Calculated properties

Calculations on BaInNdO4 (P2_1/c, no. 14) (at 300 K) with r²SCAN yield a phononic part of the thermal conductivity for heat flow along the crystallographic a axis of 2.0 W/m·K, a κL,b of 2.3 W/m·K and a κ_lat (c axis) of 1.8 W/m·K.
Calculations on BiGeO6Sb (P312, no. 149) (at 600 K) with r²SCAN yield a phononic part of the thermal conductivity of 3.3 W/m·K, a κ_lat without phonon-isotope scattering of 3.3 W/m·K, a κ_lat (grain size 100 nm) of 2.8 W/m·K, a lattice thermal diffusivity of 1.1 mm²/s, a ρc_v of 2.99 MJ/(m³ K) and a heat-capacity-weighted relative anharmonic linewidth (% of phonon frequency) of 3.2.
Calculations on normal spinel Mg2SnO4 (Fd-3m) (at 300 K) with r²SCAN yield a phononic part of the thermal conductivity of 28 W/m·K, a κ_lat without phonon-isotope scattering of 29 W/m·K, a κ_lat (grain size 100 nm) of 13 W/m·K, a lattice thermal diffusivity of 10 mm²/s, a ρc_v of 2.73 MJ/(m³ K) and a heat-capacity-weighted relative anharmonic linewidth (% of phonon frequency) of 1.1.
With r²SCAN, we obtain for ordered Ga0.2Al0.8P (Imm2, no. 44) (at 600 K) a phononic part of the thermal conductivity for heat flow along the crystallographic a axis of 24 W/m·K, a κL,b of 15 W/m·K and a κ_lat (c axis) of 18 W/m·K.
Calculations on CuS2Y (P2/m, no. 10) (at 300 K) with r²SCAN yield a phononic part of the thermal conductivity of 2.4 W/m·K, a κ_lat without phonon-isotope scattering of 2.5 W/m·K, a κ_lat (grain size 100 nm) of 1.6 W/m·K, a lattice thermal diffusivity of 1.3 mm²/s, a ρc_v of 1.87 MJ/(m³ K) and a heat-capacity-weighted relative anharmonic linewidth (% of phonon frequency) of 3.9.
With r2SCAN+U, we obtain for CrLaO6Se (P-31c, no. 163) (at 300 K) a phononic part of the thermal conductivity of 7.1 W/m·K, a κ_lat without phonon-isotope scattering of 7.1 W/m·K, a κ_lat (grain size 100 nm) of 5.4 W/m·K, a lattice thermal diffusivity of 2.9 mm²/s, a ρc_v of 2.41 MJ/(m³ K) and a heat-capacity-weighted relative anharmonic linewidth (% of phonon frequency) of 1.1.
With r2SCAN+rVV10, we obtain for Ga4MgMnSe8 (P-4, no. 81) (at 300 K) a phononic part of the thermal conductivity of 6.0 W/m·K, a κ_lat without phonon-isotope scattering of 6.1 W/m·K, a κ_lat (grain size 100 nm) of 3.1 W/m·K, a lattice thermal diffusivity of 3.8 mm²/s, a ρc_v of 1.56 MJ/(m³ K) and a heat-capacity-weighted relative anharmonic linewidth (% of phonon frequency) of 0.82.
Calculations on ordered Mg0.5Hg0.25Cd0.25Se (I-42m, no. 121) (at 300 K) with r2SCAN+rVV10 yield a phononic part of the thermal conductivity for heat flow along the crystallographic a axis of 2.2 W/m·K, a κL,b of 2.2 W/m·K and a κ_lat (c axis) of 1.3 W/m·K.
With r²SCAN, we obtain for Zn2GeSiN4 (I-42m) (at 300 K) a phononic part of the thermal conductivity for heat flow along the crystallographic a axis of 61 W/m·K, a κL,b of 61 W/m·K and a κ_lat (c axis) of 58 W/m·K.
Calculations on ordered MoTe1.5Se0.5 (P-6m2, no. 187) (at 600 K) with r2SCAN+rVV10 yield a phononic part of the thermal conductivity for heat flow along the crystallographic a axis of 14 W/m·K, a κL,b of 14 W/m·K and a κ_lat (c axis) of 0.65 W/m·K.
Calculations on barium tetraborate (BaB4O7) (Pmn2_1, no. 31) (at 600 K) with r²SCAN yield a phononic part of the thermal conductivity of 7.0 W/m·K, a κ_lat without phonon-isotope scattering of 7.1 W/m·K, a κ_lat (grain size 100 nm) of 5.0 W/m·K, a lattice thermal diffusivity of 1.9 mm²/s, a ρc_v of 3.77 MJ/(m³ K) and a heat-capacity-weighted relative anharmonic linewidth (% of phonon frequency) of 2.0.
With r²SCAN, we obtain for Gd3InO6 (R-3, no. 148) (at 300 K) a phononic part of the thermal conductivity of 11 W/m·K, a κ_lat without phonon-isotope scattering of 11 W/m·K, a κ_lat (grain size 100 nm) of 5.3 W/m·K, a lattice thermal diffusivity of 4.7 mm²/s, a ρc_v of 2.28 MJ/(m³ K) and a heat-capacity-weighted relative anharmonic linewidth (% of phonon frequency) of 1.7.
Calculations on jimboite (manganese orthoborate) (at 300 K) with r2SCAN+U yield a phononic part of the thermal conductivity for heat flow along the crystallographic a axis of 4.3 W/m·K, a κL,b of 4.4 W/m·K and a κ_lat (c axis) of 4.0 W/m·K.
With r²SCAN, we obtain for strontium mononitride (SrN) (C2/m, no. 12) (at 300 K) a phononic part of the thermal conductivity of 4.6 W/m·K, a κ_lat without phonon-isotope scattering of 4.6 W/m·K, a κ_lat (grain size 100 nm) of 3.2 W/m·K, a lattice thermal diffusivity of 2.7 mm²/s and a ρc_v of 1.69 MJ/(m³ K).
Calculations on Mg2N8Si5 (Cc, no. 9) (at 600 K) with r²SCAN yield a phononic part of the thermal conductivity of 5.0 W/m·K, a κ_lat without phonon-isotope scattering of 5.0 W/m·K, a κ_lat (grain size 100 nm) of 3.6 W/m·K, a lattice thermal diffusivity of 1.6 mm²/s, a ρc_v of 3.10 MJ/(m³ K) and a heat-capacity-weighted relative anharmonic linewidth (% of phonon frequency) of 2.9.
With r²SCAN, we obtain for Cr3InMn2Se8 (R-3m, no. 166) (at 300 K) a phononic part of the thermal conductivity of 6.7 W/m·K, a κ_lat without phonon-isotope scattering of 6.8 W/m·K, a κ_lat (grain size 100 nm) of 3.3 W/m·K, a lattice thermal diffusivity of 3.9 mm²/s, a ρc_v of 1.73 MJ/(m³ K) and a heat-capacity-weighted relative anharmonic linewidth (% of phonon frequency) of 0.89.
With r²SCAN, we obtain for barium metatantalate (BaTa2O6) (C2/m, no. 12) (at 300 K) a phononic part of the thermal conductivity of 4.8 W/m·K, a κ_lat without phonon-isotope scattering of 4.8 W/m·K, a κ_lat (grain size 100 nm) of 3.3 W/m·K, a lattice thermal diffusivity of 2.3 mm²/s, a ρc_v of 2.03 MJ/(m³ K) and a heat-capacity-weighted relative anharmonic linewidth (% of phonon frequency) of 2.3.
With r2SCAN+rVV10, we obtain for In2MnS2Se2 (C2, no. 5) (at 600 K) a phononic part of the thermal conductivity of 2.2 W/m·K, a κ_lat without phonon-isotope scattering of 2.2 W/m·K, a κ_lat (grain size 100 nm) of 1.5 W/m·K, a lattice thermal diffusivity of 1.4 mm²/s, a ρc_v of 1.56 MJ/(m³ K) and a heat-capacity-weighted relative anharmonic linewidth (% of phonon frequency) of 3.4.
Calculations on Sr2Sb2O5 (Pnma) (at 600 K) with r²SCAN yield a phononic part of the thermal conductivity for heat flow along the crystallographic a axis of 0.87 W/m·K, a κL,b of 2.1 W/m·K and a κ_lat (c axis) of 1.9 W/m·K.
With r²SCAN, we obtain for BaY2PdO5 (P4/mbm) (at 300 K) a phononic part of the thermal conductivity for heat flow along the crystallographic a axis of 2.9 W/m·K, a κL,b of 2.9 W/m·K and a κ_lat (c axis) of 3.9 W/m·K.
With r²SCAN, we obtain for skutterudite Ir2Se3Sn3 (at 600 K) a phononic part of the thermal conductivity for heat flow along the crystallographic a axis of 3.6 W/m·K, a κL,b of 3.6 W/m·K and a κ_lat (c axis) of 3.9 W/m·K.
With r²SCAN, we obtain for Sr6CaSn(BO3)6 (R-3) (at 300 K) a phononic part of the thermal conductivity for heat flow along the crystallographic a axis of 1.6 W/m·K, a κL,b of 1.6 W/m·K and a κ_lat (c axis) of 1.9 W/m·K.
With r²SCAN, we obtain for OsPS (P2_1/c, no. 14) (at 300 K) a phononic part of the thermal conductivity of 42 W/m·K, a κ_lat without phonon-isotope scattering of 43 W/m·K, a κ_lat (grain size 100 nm) of 17 W/m·K, a lattice thermal diffusivity of 19 mm²/s, a ρc_v of 2.25 MJ/(m³ K) and a heat-capacity-weighted relative anharmonic linewidth (% of phonon frequency) of 0.30.
Calculations on CuF2O3W (P2_1/m, no. 11) (at 600 K) with r²SCAN yield a phononic part of the thermal conductivity of 2.1 W/m·K, a κ_lat without phonon-isotope scattering of 2.1 W/m·K, a κ_lat (grain size 100 nm) of 2.0 W/m·K, a lattice thermal diffusivity of 0.70 mm²/s, a ρc_v of 3.01 MJ/(m³ K) and a heat-capacity-weighted relative anharmonic linewidth (% of phonon frequency) of 7.6.